[r²SCAN] BaNa₂Y [P4/mmm, no. 123], on the lattice of BaCa2Y: lowest optical phonon at the zone centre (negative if imaginary) = 40.10 cm⁻¹
[GGA-PBEsol] zinc blende CdSe [F-43m, no. 216]: computed band gap = 0.44 eV [experimental value: band gap 1.7 eV (sphalerite, 300 K, direct)]
[r²SCAN with HSE06 band edges] wurtzite-kesterite Cu₂ZnSiS₄, Si_{Zn}, in the growth that favours it most (remark: further charges may be stable): formation energy with Fermi level in mid gap = 2.19 eV
[r²SCAN] Li5Mg2Ag5 [C2/m]: bulk modulus = 47 GPa
[PBEsol with spin–orbit coupling] Hf₂V₃Ir [R-3m, no. 166]: electron phonon coupling lambda = 0.21, three lowest branches share of lambda = 14 %, superconducting temperature = 0.00 K, superconducting temperature anisotropic = 0.00 K, Sommerfeld coefficient with phonon enhancement = 8.6 mJ/(K² mol of formula units), states of both spins at Fermi level = 0.50 per eV per atom
[r²SCAN] Bi₂GeO₅ [Cmc2₁, no. 36]: specific heat at 300 K = 0.282 J/(g K)
[r²SCAN+rVV10] BaSr3S4 [P4/mmm]: distance to the next valence band = 0.00 eV
[LDA] TaWMoP3 [R3], Zr substituting for Ta, 1 in 4 (remark: doubtful: it includes the strain energy of another functional's geometry): substitution energy = -0.56 eV
[r²SCAN] Hf₂PtP [P2₁/m, no. 11]: elastic constant (C44) = 132 GPa, elastic constant (C55) = 88.4 GPa, elastic constant (C66) = 96.3 GPa, elastic constant (C15) = -20.7 GPa, elastic constant (C25) = 1.2 GPa, elastic constant (C35) = 6.1 GPa
[r²SCAN+rVV10 shifted to the HSE06 gap] C₁₁H₁₃N₅O₆ [P-1, no. 2]: refractive index at long wavelengths = 1.74, electronic permittivity = 3.02, refractive index at 589 nm = 1.79, birefringence at long wavelengths = 0.261, birefringence at 589 nm = 0.302, Abbe number = 19
[TM] Heusler MnCo₂Sb [Fm-3m, no. 225]: density of states within about 0.2 eV of the Fermi level = 0.208 states/eV per atom, mean Fermi velocity = 7.688 10⁵ m/s, spin polarisation near the Fermi level = 99.65 %, largest spin moment on one atom = 3.469 μB
[PET-OMAD-S+D3(BJ) (machine-learned potential)] Ba2La4SO7 [R3m], +1.5% biaxial strain in the (0001) plane: lowest optical phonon at the zone centre (negative if imaginary) = -48.90 cm⁻¹
[r²SCAN] La₄YN₅ [I4, no. 79]: hole mass (in the ab plane) = 0.91 m_e, hole mass (along c) = 0.93 m_e
[MACE-MPA-0+D3(BJ) (machine-learned potential)] Sn2ZnO3 [Pmn21], sheet, 1 layer: cleavage energy = 0.29 J/m²
[SevenNet-l3i5 (machine-learned potential)] La₂SeSF₂ [P2₁/m, no. 11], 2 + 2 superlattice: volume = 20.0 Å³ per atom
[r²SCAN+rVV10] C₂H₆N₁₀ [P-1, no. 2]: energy of formation = 0.09 eV per atom